Formula  Space group  Method  Vibrational entropy (50 K) [J/(mol K)]  Vibrational entropy (100 K) [J/(mol K)]  Vibrational entropy (200 K) [J/(mol K)]  Vibrational entropy (298 K) [J/(mol K)]  Vibrational entropy (600 K) [J/(mol K)]  Vibrational entropy (1000 K) [J/(mol K)]
uranium cobalt phosphide UCo2P2  P4/nmm, no. 129  r²SCAN  9.0  36.0  90.5  132.0  213.5  276.0